First-principles data

Compound; Space group; Case; Theory; Remark; Effective mass of electrons [m0]
double perovskite Sr₂ScSbO₆; P2₁/c, monoclinic; -; r2SCAN; -; 0.66
Rb₃Pm₂SmS₆; C2/m, monoclinic; -; r²SCAN+rVV10; -; 0.55
ZnInAsSe; R3m, rhombohedral; -; EV93; -; 0.08
Na₃SbSe₃; P2₁3, cubic; -; r²SCAN+rVV10; -; 1.60
NaLiPbGeBr₃Cl₃; R3, rhombohedral; 1:1 superlattice; r2SCAN; doubtful; 0.94
Li2CdTe2; P21/m; -; r2SCAN; -; 0.34
AmSi₂O₂N₂; P1, triclinic; -; r2SCAN; -; 0.58
Ba₅Sb₂; C2/c, monoclinic; -; r²SCAN+rVV10; -; 1.50